trigonal Ba3AmTa2O9 (space group No. 164) by r2SCAN => energy above the convex hull 8 meV/atom, cohesive energy per atom 6.55 eV atom⁻¹, DOS at E_F 0.22 per eV per atom, unrenormalised electronic heat capacity coefficient 7.7 mJ/(mol K²), volumetric mass density 8.37 g/cm³, energy of formation including the spin-orbit interaction -3.229 eV atom⁻¹
monoclinic Ni2GaGe (space group No. 4) by r2SCAN => energy above the convex hull 61 meV/atom, cohesive energy per atom 4.28 eV atom⁻¹, DOS at E_F 0.42 per eV per atom, unrenormalised electronic heat capacity coefficient 3.96 mJ/(mol K²), volumetric mass density 8.71 g/cm³
V3Mn3Si2 (space group R32) by r2SCAN => energy above the convex hull 33 meV/atom, cohesive energy per atom 4.54 eV atom⁻¹, DOS at E_F 0.65 per eV per atom, unrenormalised electronic heat capacity coefficient 12.24 mJ/(mol K²), volumetric mass density 6.46 g/cm³
monoclinic Sc2V4In3C3 (space group No. 15) by r2SCAN => energy above the convex hull 43 meV/atom, cohesive energy per atom 5.28 eV atom⁻¹, DOS at E_F 0.56 per eV per atom, unrenormalised electronic heat capacity coefficient 15.8 mJ/(mol K²), volumetric mass density 6.35 g/cm³
hexagonal YZnGa (space group No. 194) by r2SCAN => energy above the convex hull 24 meV/atom, cohesive energy per atom 3.46 eV atom⁻¹, DOS at E_F 0.39 per eV per atom, unrenormalised electronic heat capacity coefficient 2.73 mJ/(mol K²), volumetric mass density 6.18 g/cm³
Pd2Ag5Ga (space group Pbam) by r2SCAN => energy above the convex hull 73 meV/atom, cohesive energy per atom 3.34 eV atom⁻¹, DOS at E_F 0.30 per eV per atom, unrenormalised electronic heat capacity coefficient 5.76 mJ/(mol K²), volumetric mass density 10.45 g/cm³
Ca4Mg3Al (space group P4/mmm) by r2SCAN => energy above the convex hull 43 meV/atom, cohesive energy per atom 2.25 eV atom⁻¹, DOS at E_F 0.65 per eV per atom, unrenormalised electronic heat capacity coefficient 12.32 mJ/(mol K²), volumetric mass density 1.82 g/cm³
tetragonal FePd4 (space group No. 87) by r2SCAN => energy above the convex hull 26 meV/atom, cohesive energy per atom 4.34 eV atom⁻¹, DOS at E_F 0.82 per eV per atom, unrenormalised electronic heat capacity coefficient 9.65 mJ/(mol K²), volumetric mass density 11.01 g/cm³
orthorhombic TbNiGe2 (space group No. 63) by r2SCAN => energy above the convex hull 0.0 meV/atom, DOS at E_F 0.39 per eV per atom, unrenormalised electronic heat capacity coefficient 3.68 mJ/(mol K²), volumetric mass density 8.56 g/cm³
monoclinic Ag5SeF2 (space group No. 8) by r2SCAN => energy above the convex hull 76 meV/atom, cohesive energy per atom 2.93 eV atom⁻¹, DOS at E_F 0.20 per eV per atom, unrenormalised electronic heat capacity coefficient 3.68 mJ/(mol K²), volumetric mass density 8.04 g/cm³
tetragonal NdPt3B (space group No. 99) by r2SCAN (remark: 4f levels left out) => energy above the convex hull 0.0 meV/atom, DOS at E_F 0.12 per eV per atom, unrenormalised electronic heat capacity coefficient 1.40 mJ/(mol K²), volumetric mass density 14.98 g/cm³, energy of formation including the spin-orbit interaction -0.926 eV atom⁻¹
orthorhombic Ag2ZnSnTe2S2 (space group No. 42) by r²SCAN+rVV10 => energy above the convex hull 114 meV/atom, cohesive energy per atom 3.13 eV atom⁻¹, DOS at E_F 0.05 per eV per atom, unrenormalised electronic heat capacity coefficient 0.96 mJ/(mol K²), volumetric mass density 5.57 g/cm³, energy of formation including the spin-orbit interaction -0.299 eV atom⁻¹
hexagonal InNb4S8 (space group No. 194) by r2SCAN => energy above the convex hull 0.0 meV/atom, cohesive energy per atom 5.19 eV atom⁻¹, DOS at E_F 0.30 per eV per atom, unrenormalised electronic heat capacity coefficient 9.2 mJ/(mol K²), volumetric mass density 4.78 g/cm³
La2NiIrGe4 (space group Amm2) by r2SCAN => energy above the convex hull 7 meV/atom, cohesive energy per atom 5.24 eV atom⁻¹, DOS at E_F 0.47 per eV per atom, unrenormalised electronic heat capacity coefficient 8.80 mJ/(mol K²), volumetric mass density 8.45 g/cm³, energy of formation including the spin-orbit interaction -0.842 eV atom⁻¹
trigonal Ba3CrNb2O9 (space group No. 164) by r²SCAN+U => energy above the convex hull 7 meV/atom, DOS at E_F 0.15 per eV per atom, unrenormalised electronic heat capacity coefficient 5.4 mJ/(mol K²), volumetric mass density 6.60 g/cm³
CrPt2Zn (space group I4/mmm) by r2SCAN => energy above the convex hull 32 meV/atom, cohesive energy per atom 4.60 eV atom⁻¹, DOS at E_F 0.54 per eV per atom, unrenormalised electronic heat capacity coefficient 5.08 mJ/(mol K²), volumetric mass density 14.7 g/cm³, energy of formation including the spin-orbit interaction -0.501 eV atom⁻¹
tetragonal CaFePN (space group No. 129) by r2SCAN => energy above the convex hull 0.0 meV/atom, cohesive energy per atom 4.75 eV atom⁻¹, DOS at E_F 0.30 per eV per atom, unrenormalised electronic heat capacity coefficient 2.88 mJ/(mol K²), volumetric mass density 4.35 g/cm³
tetragonal GeBSe4 (space group No. 88) by r²SCAN+rVV10 => energy above the convex hull 77 meV/atom, cohesive energy per atom 3.69 eV atom⁻¹, DOS at E_F 0.39 per eV per atom, unrenormalised electronic heat capacity coefficient 5.58 mJ/(mol K²), volumetric mass density 4.90 g/cm³
BaRhIrAs2 (space group I-4m2) by r2SCAN => energy above the convex hull 0.0 meV/atom, cohesive energy per atom 4.92 eV atom⁻¹, DOS at E_F 0.53 per eV per atom, unrenormalised electronic heat capacity coefficient 6.20 mJ/(mol K²), volumetric mass density 9.02 g/cm³, energy of formation including the spin-orbit interaction -0.846 eV atom⁻¹
Ti2WGa (space group P4/mmm) by r2SCAN => energy above the convex hull 21 meV/atom, cohesive energy per atom 5.39 eV atom⁻¹, DOS at E_F 0.52 per eV per atom, unrenormalised electronic heat capacity coefficient 4.92 mJ/(mol K²), volumetric mass density 9.18 g/cm³, energy of formation including the spin-orbit interaction -0.335 eV atom⁻¹
orthorhombic BaSrCuGeSi2 (space group No. 69) by r2SCAN => energy above the convex hull 13 meV/atom, cohesive energy per atom 4.04 eV atom⁻¹, DOS at E_F 0.15 per eV per atom, unrenormalised electronic heat capacity coefficient 2.16 mJ/(mol K²), volumetric mass density 4.72 g/cm³
tetragonal YSc9Zr2 (space group No. 123) by r2SCAN => energy above the convex hull 81 meV/atom, cohesive energy per atom 4.24 eV atom⁻¹, DOS at E_F 0.85 per eV per atom, unrenormalised electronic heat capacity coefficient 24.0 mJ/(mol K²), volumetric mass density 3.68 g/cm³
tetragonal SrCa2GaO (space group No. 123) by r2SCAN => energy above the convex hull 61 meV/atom, cohesive energy per atom 3.78 eV atom⁻¹, DOS at E_F 0.57 per eV per atom, unrenormalised electronic heat capacity coefficient 6.70 mJ/(mol K²), volumetric mass density 3.59 g/cm³
monoclinic Ba3Rh2In4 (space group No. 12) by r2SCAN => energy above the convex hull 50 meV/atom, cohesive energy per atom 3.47 eV atom⁻¹, DOS at E_F 0.66 per eV per atom, unrenormalised electronic heat capacity coefficient 14.04 mJ/(mol K²), volumetric mass density 6.67 g/cm³
HfMnCo2Ir2Al2 (space group P-4m2) by r2SCAN => energy above the convex hull 0.0 meV/atom, cohesive energy per atom 5.80 eV atom⁻¹, DOS at E_F 0.18 per eV per atom, unrenormalised electronic heat capacity coefficient 3.36 mJ/(mol K²), volumetric mass density 11.92 g/cm³, energy of formation including the spin-orbit interaction -0.737 eV atom⁻¹
orthorhombic Zr3Tc (space group No. 71) by r2SCAN => energy above the convex hull 4 meV/atom, cohesive energy per atom 6.07 eV atom⁻¹, DOS at E_F 0.84 per eV per atom, unrenormalised electronic heat capacity coefficient 7.92 mJ/(mol K²), volumetric mass density 7.49 g/cm³
Sc2ZnN (space group Cmcm) by r2SCAN => energy above the convex hull 56 meV/atom, cohesive energy per atom 4.82 eV atom⁻¹, DOS at E_F 0.44 per eV per atom, unrenormalised electronic heat capacity coefficient 4.12 mJ/(mol K²), volumetric mass density 4.67 g/cm³
WC-type CrC by r2SCAN => energy above the convex hull 89 meV/atom, cohesive energy per atom 5.47 eV atom⁻¹, DOS at E_F 0.30 per eV per atom, unrenormalised electronic heat capacity coefficient 1.42 mJ/(mol K²), volumetric mass density 6.49 g/cm³
rhombohedral Tl3Ce3VSe8 (space group No. 166) by r²SCAN+rVV10 => energy above the convex hull 74 meV/atom, cohesive energy per atom 4.48 eV atom⁻¹, DOS at E_F 0.94 per eV per atom, unrenormalised electronic heat capacity coefficient 33.1 mJ/(mol K²), volumetric mass density 6.21 g/cm³, energy of formation including the spin-orbit interaction -1.337 eV atom⁻¹
rhombohedral Ti2Rh3Sn2 (space group No. 160) by r2SCAN => energy above the convex hull 0.0 meV/atom, cohesive energy per atom 5.36 eV atom⁻¹, DOS at E_F 0.76 per eV per atom, unrenormalised electronic heat capacity coefficient 12.60 mJ/(mol K²), volumetric mass density 8.92 g/cm³, energy of formation including the spin-orbit interaction -0.751 eV atom⁻¹
orthorhombic Hf2Rh3Ir3 (space group No. 47) by r2SCAN => energy above the convex hull 1 meV/atom, cohesive energy per atom 7.12 eV atom⁻¹, DOS at E_F 0.72 per eV per atom, unrenormalised electronic heat capacity coefficient 13.52 mJ/(mol K²), volumetric mass density 17.01 g/cm³, energy of formation including the spin-orbit interaction -0.817 eV atom⁻¹
tetragonal GdNi2Sn2 (space group No. 129) by r2SCAN => energy above the convex hull 0.0 meV/atom, cohesive energy per atom 4.47 eV atom⁻¹, DOS at E_F 0.47 per eV per atom, unrenormalised electronic heat capacity coefficient 5.50 mJ/(mol K²), volumetric mass density 8.83 g/cm³, energy of formation including the spin-orbit interaction -0.496 eV atom⁻¹